{"formula": "crystalline Sc deposited on Al2O3, with 7 interfacial O atoms per nm²", "xc": "r2SCAN meta-GGA", "remark": "a learned potential made the glass; this method failed its lab check", "effective work function [eV]": 3.058}
{"formula": "crystalline W3VC4 deposited on Al2O3, with 2 interfacial O atoms per nm²", "xc": "r2SCAN meta-GGA", "remark": "a learned potential made the glass; this method failed its lab check", "effective work function [eV]": 4.870}
{"formula": "crystalline TiAlN2 deposited on HfO2", "xc": "r2SCAN meta-GGA", "remark": "a learned potential made the glass; this method failed its lab check", "effective work function [eV]": 3.542}
{"formula": "largely disordered Zn3Mo deposited on HfO2, with 7 interfacial O atoms per nm²", "xc": "r2SCAN meta-GGA", "remark": "a learned potential made the glass; this method failed its lab check", "effective work function [eV]": 4.766}
{"formula": "AlSi deposited on Al2O3", "xc": "r2SCAN meta-GGA", "remark": "a learned potential made the glass; this method failed a lab check: effective work function on HfO₂", "effective work function [eV]": 3.85}
{"formula": "crystalline Mo3Pb on amorphous HfO2 with 2 O/nm² between them", "xc": "r2SCAN meta-GGA", "remark": "a learned potential made the glass; this method failed its lab check", "effective work function [eV]": 4.200}
{"formula": "largely disordered CdPt deposited on HfSiO4, with 7 interfacial O atoms per nm²", "xc": "r2SCAN meta-GGA", "remark": "a learned potential made the glass; this method failed its lab check", "effective work function [eV]": 5.807}
{"formula": "largely disordered VZr deposited on ZrO2", "xc": "r2SCAN meta-GGA", "remark": "a learned potential made the glass; this method failed its lab check", "effective work function [eV]": 3.808}
{"formula": "crystalline Ta3ZrN4 on amorphous HfO2 with 7 O/nm² between them", "xc": "r2SCAN meta-GGA", "remark": "a learned potential made the glass; this method failed its lab check", "effective work function [eV]": 4.548}
{"formula": "Cr3Ta deposited on ZrO2", "xc": "r2SCAN meta-GGA", "remark": "a learned potential made the glass; this method failed a lab check: effective work function on HfO₂", "effective work function [eV]": 4.04}
{"formula": "Ba3Al deposited on HfO2", "xc": "r2SCAN meta-GGA", "remark": "a learned potential made the glass; this method failed a lab check: effective work function on HfO₂", "effective work function [eV]": 3.199}
{"formula": "Zr3Co deposited on SiO2", "xc": "r2SCAN meta-GGA", "remark": "a learned potential made the glass", "effective work function [eV]": 3.586, "work function of the parted electrode [eV]": 3.238, "unrelaxed work of separation [J/m²]": 2.814}
{"formula": "PbRh deposited on Al2O3", "xc": "r2SCAN meta-GGA", "remark": "a learned potential made the glass; this method failed a lab check: effective work function on HfO₂", "effective work function [eV]": 4.235}
{"formula": "crystalline W3NbC4 on amorphous Al2O3 with 7 O/nm² between them", "xc": "r2SCAN meta-GGA", "remark": "a learned potential made the glass; this method failed its lab check", "effective work function [eV]": 4.978}
{"formula": "Co3Mo deposited on SiO2", "xc": "r2SCAN meta-GGA", "remark": "a learned potential made the glass", "effective work function [eV]": 4.15, "work function of the parted electrode [eV]": 4.32, "unrelaxed work of separation [J/m²]": 1.06}
{"formula": "crystalline W3Al deposited on Al2O3, with 4.5 interfacial O atoms per nm²", "xc": "r2SCAN meta-GGA", "remark": "a learned potential made the glass; this method failed its lab check", "effective work function [eV]": 4.551}
{"formula": "AlRu deposited on SiO2", "xc": "r2SCAN meta-GGA", "remark": "a learned potential made the glass", "effective work function [eV]": 3.988, "work function of the parted electrode [eV]": 4.225, "unrelaxed work of separation [J/m²]": 0.818}
{"formula": "largely disordered Ca3Tc deposited on HfO2, with 2 interfacial O atoms per nm²", "xc": "r2SCAN meta-GGA", "remark": "a learned potential made the glass; this method failed its lab check", "effective work function [eV]": 3.314}